First-principles data

Calculations on the orthorhombic TiSi (210)/cubic PbSe (100) interface with r2SCAN+rVV10 (remark: this method failed a lab check: work of separation) yield a work of separation per unit area of 0.926 J m⁻².

With r2SCAN with HSE06 band edges, we obtain for the S vacancy (V_S) in orthorhombic SrSnS3 (Pnma) (site 4c at 0.35 0.25 0.5, in the growth that favours it most) a defect formation energy of the +2 charge state for EF at the valence band edge of -0.96 eV and a defect formation energy of the 0 charge state for EF at the valence band edge of 1.47 eV.